Crystal  Symmetry  System  Theory  Result
ScPu$_{2}$Br$_{6}$  C2/m  -  r2SCAN+rVV10  electron mass within layers 7.1 m_e; electron density of states mass 9.4 m_e; effective density of conduction states at 300 K 7.2e+20 per cm³; distance to the next conduction band of its spin 0.02 eV; distance to the conduction bottom of the other spin 0.30 eV; hole mass 6.3 m_e
ZrIn$_{26}$  I4/mmm  -  PBEsol  net moment 0.00 μB/atom
Ni$_{4}$B$_{3}$  Pnma  -  r2SCAN  mean Bader charge (Ni) 0.18 e; mean Bader charge (B) -0.23 e
ordered Sr$_{0.5}$Ca$_{0.5}$F$_{2}$  P4/mmm  -  r2SCAN  nearest neighbours (Ca–F) 2.39 Å; nearest neighbours (Sr–F) 2.48 Å
Ca4PNSe  Cmcm  -  r2SCAN  gap slope with pressure -46.2 meV/GPa; theoretical gap slope with log volume 2.78 eV; theoretical least direct gap slope with log volume 2.44 eV; hydrostatic bulk modulus 60.2 GPa
KLi$_{2}$As  R$\bar{3}$m  Ge at the As position (Ge$_{As}$), site fraction 1/16  vdW-DF3-opt1  theoretical widest gap near the Fermi level 0.278 eV; theoretical gap between filled and empty levels 0.000 eV
double perovskite Sr$_{2}$YBiO$_{6}$  -  -  r2SCAN  shear modulus 68.5 GPa; Young's modulus 175 GPa; Poisson ratio 0.28; density 6.37 g/cm³; hydrostatic bulk modulus 130 GPa; universal anisotropy index 0.10
Pd8GaGe2  Immm  (001) surface, 17.4 Å film  HSE06  density of states within about 0.2 eV of the Fermi level 0.264 states/eV per atom